DFT results

According to r2SCAN-L, aluminum vanadate in F$\bar{4}$3m ((001) biaxial strain, ε = -1%) has a computed E$_{gap}$ of 3.36 eV.

At the rMS-RPBEl level, AuBi in P2$_1$/m shows a computed E$_{gap}$ of 0.00 eV.

At the r2SCAN level, PbFCl-type barium hydride chloride shows a strongest IR peak position of 723 cm⁻¹, a highest infrared intensity among the vibrational modes of 2163 km/mol, a sum of IR intensities of 3294 km/mol and a highest polar longitudinal optical phonon frequency of 996 cm⁻¹.

At the r2SCAN+rVV10 with HSE06 band edges level, the Hf(10$\bar{1}$1) [P6$_3$/mmc]/SrZrO$_3$(110) [Pm$\bar{3}$m] interface (remark: this method failed a lab check: a barrier's change between two metals on one substrate) shows an n-type Schottky barrier of 0.26 eV and a p-type Schottky barrier of 4.59 eV.